r²SCAN run on Y2In3Sn [Pmm2] finished: resistivity times mean free path along worst axis = 34.6 ×10⁻¹⁶ Ω m²
r²SCAN run on Ba₆Zn₅Ga [Cmmm, orthorhombic] finished: resistivity times mean free path along worst axis = 24.6 ×10⁻¹⁶ Ω m²
r²SCAN run on LaMg₁₁ [I4₁/amd, tetragonal] finished: resistivity times mean free path along worst axis = 29.8 ×10⁻¹⁶ Ω m²
r²SCAN run on Rh6IrPd [C2/m] finished: resistivity times mean free path along worst axis = 5.93 ×10⁻¹⁶ Ω m²
r²SCAN run on Ba3Pd4As4 [Pmmm] finished: resistivity times mean free path along worst axis = 34.7 ×10⁻¹⁶ Ω m²
r²SCAN run on Zr₃GaN [Cmcm, orthorhombic] finished: resistivity times mean free path along worst axis = 45.2 ×10⁻¹⁶ Ω m²
r²SCAN run on Y₂Au₄AlSi₃ [P4̄m2, tetragonal] finished: resistivity times mean free path along worst axis = 37.6 ×10⁻¹⁶ Ω m²
r²SCAN run on MgZnGa₃ [P2₁/m, monoclinic] finished: resistivity times mean free path along worst axis = 12.9 ×10⁻¹⁶ Ω m²
r²SCAN run on Ca₄PdAg₃ [Pmm2, orthorhombic] finished: resistivity times mean free path along worst axis = 26.8 ×10⁻¹⁶ Ω m²
r²SCAN run on Sr₃Zn₃Bi [P6₃/m, hexagonal] finished: resistivity times mean free path along worst axis = 553 ×10⁻¹⁶ Ω m²
r²SCAN run on Ca₂Pt₇Al₁₂ [P6̄, hexagonal] finished: resistivity times mean free path along worst axis = 36.5 ×10⁻¹⁶ Ω m²
r²SCAN run on Y8NSe3S3 [R-3m] finished: resistivity times mean free path along worst axis = 79.0 ×10⁻¹⁶ Ω m²
r²SCAN run on Nb₁₀Ge₆S [P3̄1m, trigonal] finished: resistivity times mean free path along worst axis = 23.9 ×10⁻¹⁶ Ω m²
r²SCAN run on Y₄Ru₃Ag [P4/mmm, tetragonal] finished: resistivity times mean free path along worst axis = 17.1 ×10⁻¹⁶ Ω m²
r²SCAN run on YScCr₂Si₂C [Cm, monoclinic] finished: resistivity times mean free path along worst axis = 81.8 ×10⁻¹⁶ Ω m²
r²SCAN run on Pd3Pt4Sn [Pmma] finished: resistivity times mean free path along worst axis = 14.7 ×10⁻¹⁶ Ω m²